Calculated properties

r²SCAN predicts that the Sr-Ca-Mg-In compound SrCaMgIn (space group F-43m, no. 216) has a strontium 4d density of states at the Fermi energy per eV per strontium atom of 0.55, a calcium 3d density of states at the Fermi energy per eV per calcium atom of 0.46, an indium 5s density of states at the Fermi energy per eV per indium atom of 0.019 and an indium 5p density of states at the Fermi energy per eV per indium atom of 0.72. r²SCAN predicts that Ga2Al3O8 (space group C2/m) has a magnetization M of 0.08 μ_B/atom. r²SCAN with HSE06 band edges predicts that a Sn dopant on a Bi site in potassium bismuth copper sulfide KBi2CuS4 (space group Cmc2_1, no. 36) (Wyckoff site 4a, (x, y, z) = (0, 0.35, 0.21), atomic chemical potentials minimizing the defect formation energy) (remark: further charges may be stable) has a defect formation enthalpy with the Fermi energy at midgap of 0.89 eV. r²SCAN predicts that the Zn-In-Bi compound ZnIn8Bi2 (space group Immm, no. 71) has a shear modulus of 8.6 GPa, an E-modulus of 24.0 GPa, a ν of 0.40, a theoretical density of 7.71 g cm⁻³, a bulk modulus −V(∂P/∂V) of 38.7 GPa and an elastic anisotropy (universal index) of 0.25.